1. Zn4S3Te in Amm2: PET-MAD-S 1.6 (machine-learned potential) lowest Γ-point phonon frequency excluding acoustic modes (imaginary reported as negative) 53.97 1/cm
2. WFe3Si2 in P4/mmm, +1.5% uniaxial strain along [100]: HSE lowest Γ-point phonon frequency excluding acoustic modes (imaginary reported as negative) 128.8 1/cm
3. Cd2Hg2ZnS5 in I-4m2, -0.5% biaxial strain in the (001) plane: GGA-PBEsol lowest Γ-point phonon frequency excluding acoustic modes (imaginary reported as negative) 26.62 1/cm
4. Pb5Se4Te in C2/m, -0.75% uniaxial strain along [001]: GFN1-xTB (tight binding) lowest Γ-point phonon frequency excluding acoustic modes (imaginary reported as negative) -52.44 1/cm
5. CdZn2SeTe2 in P2: LDA lowest Γ-point phonon frequency excluding acoustic modes (imaginary reported as negative) 18.82 1/cm
6. Ac4N2Se3 in C2/m: r²SCAN lowest Γ-point phonon frequency excluding acoustic modes (imaginary reported as negative) 55.41 1/cm, mean high-frequency relative permittivity 5.949, static refractive index n(0) averaged over directions 2.439
7. MgCd4S5 in R3m, -3.6% biaxial strain in the (11-20) plane: HSE lowest Γ-point phonon frequency excluding acoustic modes (imaginary reported as negative) 29.40 1/cm
8. Ca3Zn intermetallic in Pm-3m: PET-OMat-S (machine-learned potential) lowest Γ-point phonon frequency excluding acoustic modes (imaginary reported as negative) 58.66 1/cm
9. KNaMg2Bi2 intermetallic in P4mm: GGA-PBEsol lowest Γ-point phonon frequency excluding acoustic modes (imaginary reported as negative) 55.02 1/cm
10. strontium yttrium gold oxide Sr2YAuO6 in Fm-3m: optPBE-vdW lowest Γ-point phonon frequency excluding acoustic modes (imaginary reported as negative) -164.6 1/cm
11. BaMgPd2Zn2 intermetallic in P-3m1, -0.5% equibiaxial strain in (11-20): HSE lowest Γ-point phonon frequency excluding acoustic modes (imaginary reported as negative) 56.73 1/cm
12. Y2Ir2Cu intermetallic in Immm, -4.5% [010] uniaxial strain, lateral dimensions fixed: HSE lowest Γ-point phonon frequency excluding acoustic modes (imaginary reported as negative) 94.98 1/cm